DFT results

Calculations on ZnThLa in #46 with PET-MAD-S 1.6 (machine-learned potential) (remark: doubtful: it relaxed to a cell whose proportions differ from the given one's by over 8%) yield a cell volume V (12 atoms) of 333.9 Å³.
Calculations on Al<sub>2</sub>In<sub>3</sub>AsSb<sub>4</sub> in #160 with PET-OMAD-S (machine-learned potential) yield a unit-cell volume (hexagonal axes) of 930.1 Å³ and a number of formula units Z of 3.
With PBEsol, we obtain for Sn<sub>2</sub>RbKO<sub>3</sub> in #166 a unit cell volume (hexagonal axes) of 459.8 Å³ and a number of atoms in the cell of 21.
With r2SCAN, we obtain for Al<sub>5</sub>FeZr in #123 a unit-cell volume of 113.4 Å³ and a number of atoms in the cell of 7.
With r2SCANh, we obtain for Nb<sub>3</sub>Ru<sub>2</sub>O<sub>10</sub> in #136 a volume of the unit cell of 336.6 Å³ and a number of formula units Z of 2.
Calculations on Y<sub>2</sub>MgGe<sub>2</sub> in #127 with PET-OMat-S (machine-learned potential) yield a cell volume V (10 atoms) of 224.9 Å³ and a volume per atom of 22.49 Å³.
Calculations on AlCsGeO<sub>4</sub> in #4 with r2SCAN yield a volume of the conventional unit cell of 484.1 Å³ and a number of atoms in the cell of 28.
Calculations on SnCuNi<sub>3</sub>Ca<sub>2</sub>Si in #156 with AM05 yield a cell volume of 145.6 Å³ and a number of formula units Z of 1.
Calculations on Al<sub>3</sub>Pt<sub>2</sub>Nb in #123 with r2SCAN+SOC yield a unit cell volume of 90.73 Å³ and a number of formula units Z of 1.
With B1WC, we obtain for KNaBaSn in F-43m a unit cell volume (Z = 4) of 552.8 Å³.
Calculations on AlTlS2 in P63/mmc with r2SCAN yield a unit cell volume of 165.8 Å³ and a number of formula units Z of 2.
With HSE06+D3(BJ), we obtain for Hf<sub>3</sub>Te<sub>2</sub> in #139 a cell volume of 228.5 Å³ and a number of formula units Z of 2.
With r2SCAN, we obtain for RhSrSi<sub>3</sub> in #107 a cell volume of 181.1 Å³, a number of atoms in the cell of 10 and a volume per atom of 18.11 Å³.
With r2SCAN, we obtain for CaBi2O6 in Pnma a unit cell volume (36 atoms) of 499.0 Å³.
With r2SCAN+rVV10, we obtain for Ru<sub>4</sub>Ta<sub>8</sub>CsS<sub>2</sub> in #63 a volume of the conventional unit cell of 1214 Å³ and a number of formula units Z of 4.
Calculations on SnSc<sub>8</sub>SiGe<sub>2</sub>S<sub>4</sub> in #12 with r2SCAN yield a unit cell volume of 639.0 Å³, a number of formula units Z of 2 and a volume per atom of 19.97 Å³.
Calculations on Au<sub>3</sub>Na<sub>2</sub>KP<sub>2</sub> in #166 with SCAN yield a cell volume (hexagonal axes) of 546.2 Å³ and a number of formula units Z of 3.
With r2SCAN, we obtain for Pd4Cd5 in C2/m a volume of the conventional unit cell (18 atoms) of 314.7 Å³ and a volume per atom of 17.48 Å³.
Calculations on B2 RuV with r2SCAN yield a cell volume of 26.74 Å³ and a number of formula units Z of 1.
With LDA, we obtain for FeB-type TiB a conventional cell volume of 81.32 Å³ and a number of formula units Z of 4.
With LDA, we obtain for FeSi-type OsSi in #198 a unit cell volume (Z = 4) of 105.0 Å³.
With LDA, we obtain for antifluorite K<sub>2</sub>Se a volume of the conventional unit cell (12 atoms) of 413.8 Å³.
Calculations on orthorhombic Cu1 Mg1 O2 in Cmme with r2SCAN+U yield a volume of the conventional unit cell of 151.2 Å³ and a number of atoms in the cell of 16.
Calculations on Li<sub>3</sub>PSe<sub>4</sub> in #215 with HSE06 yield a unit cell volume of 248.8 Å³, a number of formula units Z of 1 and a volume per atom of 31.10 Å³.
Calculations on Al<sub>2</sub>Ni<sub>2</sub>Ca in #139 with PBEsol yield a volume of the unit cell (Z = 2) of 162.6 Å³.
Calculations on ZnBaO<sub>2</sub> in #63 with AM05 yield a cell volume V (16 atoms) of 244.8 Å³.
With PBE, we obtain for Ir<sub>3</sub>Co in #221 a volume of the conventional unit cell of 54.35 Å³, a number of formula units Z of 1 and a volume per atom of 13.59 Å³.
With PBEsol, we obtain for MnP-type PdGe a unit cell volume of 126.6 Å³ and a number of formula units Z of 4.
With r2SCAN, we obtain for InAg in #12 a unit cell volume of 83.96 Å³ and a number of formula units Z of 2.
Calculations on ThZnN<sub>2</sub> in #156 with HSE06+D3 yield a unit-cell volume of 60.24 Å³ and a number of formula units Z of 1.
With PBEsol, we obtain for Be<sub>3</sub>Cd<sub>2</sub>Te<sub>5</sub> in #119 a conventional cell volume of 530.7 Å³, a number of formula units Z of 2 and a volume per atom of 26.53 Å³.
With r2SCAN, we obtain for Li20Al4H7F25 in R3 a volume of the unit cell (hexagonal axes, 168 atoms) of 1594 Å³.